## CuIr<sub>2</sub>Sr<sub>2</sub> (space group Immm)
r2SCAN results
energy above the ground-state hull: 15 meV per atom
cohesive energy E<sub>c</sub>: 4.62 eV per atom
electronic density of states at the Fermi level N(E<sub>F</sub>): 0.29 per eV per atom
band-structure Sommerfeld coefficient γ<sub>band</sub>: 3.45 mJ/(mol K²)
volumetric mass density: 9.28 g/cm³
spin-orbit-corrected formation energy per atom: -0.269 eV per atom

## Al<sub>4</sub>CoY<sub>2</sub>Si<sub>2</sub> (space group I4/mmm)
r2SCAN results
energy above the ground-state hull: 0.0 meV per atom
cohesive energy E<sub>c</sub>: 4.71 eV per atom
electronic density of states at the Fermi level N(E<sub>F</sub>): 0.22 per eV per atom
band-structure Sommerfeld coefficient γ<sub>band</sub>: 4.68 mJ/(mol K²)
volumetric mass density: 4.13 g/cm³

## Ta–Ti–Bi–Te–O glass (10.1 at.% Ta, 10.1 at.% Ti, 5.5 at.% Bi, 6.8 at.% Te and 67.4 at.% O)
r2SCAN+rVV10 results
remark: a learned potential made the glass
vibrational entropy S<sub>vib</sub> at room temperature: 2.59 k_B per atom
zero-point vibrational energy: 67.3 meV per atom

## Ni<sub>3</sub>CaGe<sub>2</sub> (space group P6<sub>3</sub>/mmc)
r2SCAN results
energy above the ground-state hull: 0.0 meV per atom
cohesive energy E<sub>c</sub>: 4.44 eV per atom
electronic density of states at the Fermi level N(E<sub>F</sub>): 0.45 per eV per atom
band-structure Sommerfeld coefficient γ<sub>band</sub>: 6.36 mJ/(mol K²)
volumetric mass density: 6.45 g/cm³

## Ga<sub>4</sub>Ti<sub>2</sub>Tm (space group I4/mmm)
r2SCAN results
energy above the ground-state hull: 1 meV per atom
electronic density of states at the Fermi level N(E<sub>F</sub>): 0.50 per eV per atom
band-structure Sommerfeld coefficient γ<sub>band</sub>: 8.26 mJ/(mol K²)
volumetric mass density: 7.42 g/cm³
total moment (4f moments not included): 0.00 μB per formula unit

## ZrNbAl4 (space group F-43m)
r2SCAN results
energy above the ground-state hull: 55 meV per atom
cohesive energy E<sub>c</sub>: 4.89 eV per atom
electronic density of states at the Fermi level N(E<sub>F</sub>): 0.34 per eV per atom
band-structure Sommerfeld coefficient γ<sub>band</sub>: 4.74 mJ/(mol K²)
volumetric mass density: 4.86 g/cm³

## Ti4AlC2Se (space group P-6m2)
r2SCAN results
energy above the ground-state hull: 26 meV per atom
cohesive energy E<sub>c</sub>: 5.99 eV per atom
electronic density of states at the Fermi level N(E<sub>F</sub>): 0.23 per eV per atom
band-structure Sommerfeld coefficient γ<sub>band</sub>: 4.40 mJ/(mol K²)
volumetric mass density: 4.88 g/cm³

## PtRb<sub>2</sub>Cl<sub>6</sub> (space group Fm-3m)
r2SCAN+rVV10 results
S<sub>vib</sub> at 50 K: 59.4 J/(mol K)
S<sub>vib</sub> at 100 K: 142.2 J/(mol K)
S<sub>vib</sub> at 200 K: 263.7 J/(mol K)
S<sub>vib</sub> at 298 K: 344.7 J/(mol K)
S<sub>vib</sub> at 600 K: 496.8 J/(mol K)
S<sub>vib</sub> at 1000 K: 610.2 J/(mol K)
experimental value: standard entropy 406 J/(mol K) (298 K)

## Mg<sub>2</sub>CaGe<sub>2</sub> (space group P4/nmm)
r2SCAN results
energy above the ground-state hull: 98 meV per atom
cohesive energy E<sub>c</sub>: 3.07 eV per atom
electronic density of states at the Fermi level N(E<sub>F</sub>): 0.25 per eV per atom
band-structure Sommerfeld coefficient γ<sub>band</sub>: 2.90 mJ/(mol K²)
volumetric mass density: 3.48 g/cm³

## PtZr<sub>3</sub>C (space group Imma)
r2SCAN results
energy above the ground-state hull: 17 meV per atom
cohesive energy E<sub>c</sub>: 7.00 eV per atom
electronic density of states at the Fermi level N(E<sub>F</sub>): 0.35 per eV per atom
band-structure Sommerfeld coefficient γ<sub>band</sub>: 4.20 mJ/(mol K²)
volumetric mass density: 8.87 g/cm³
spin-orbit-corrected formation energy per atom: -0.932 eV per atom

## Mg4Pd7Ga6 (space group Im-3m)
r2SCAN results
energy above the ground-state hull: 21 meV per atom
cohesive energy E<sub>c</sub>: 3.71 eV per atom
electronic density of states at the Fermi level N(E<sub>F</sub>): 0.35 per eV per atom
band-structure Sommerfeld coefficient γ<sub>band</sub>: 14.1 mJ/(mol K²)
volumetric mass density: 7.64 g/cm³

## PtTiGe (space group Pnma), on the lattice of TiNiGe
PBEsol+DMFT results
coefficient of the T-linear term in the electronic heat capacity: 0.864 mJ/(mol K²)

## D022 Pt<sub>3</sub>V, -1.5% biaxial strain in the (100) plane
PBEsol+DMFT results
coefficient of the T-linear term in the electronic heat capacity: 15.096 mJ/(mol K²)

## AuPd (space group P2/m)
r2SCAN results
energy above the ground-state hull: 24 meV per atom
cohesive energy E<sub>c</sub>: 3.85 eV per atom
electronic density of states at the Fermi level N(E<sub>F</sub>): 0.60 per eV per atom
band-structure Sommerfeld coefficient γ<sub>band</sub>: 2.84 mJ/(mol K²)
volumetric mass density: 15.54 g/cm³
spin-orbit-corrected formation energy per atom: -0.097 eV per atom

## A15 SnNb<sub>3</sub> (space group Pm-3n)
PBEsol+DMFT results
coefficient of the T-linear term in the electronic heat capacity: 22.280 mJ/(mol K²)
experimental value: Sommerfeld coefficient 54 mJ/(mol K²) (sintered powder, in 52 kG field, extrapolated to 0 K)

## Ca2NbMoO6 (space group P21/c)
r2SCAN+U results
S<sub>vib</sub> at 50 K: 8 J/(mol K)
S<sub>vib</sub> at 100 K: 41 J/(mol K)
S<sub>vib</sub> at 200 K: 123 J/(mol K)
S<sub>vib</sub> at 298 K: 194 J/(mol K)
S<sub>vib</sub> at 600 K: 346 J/(mol K)
S<sub>vib</sub> at 1000 K: 468 J/(mol K)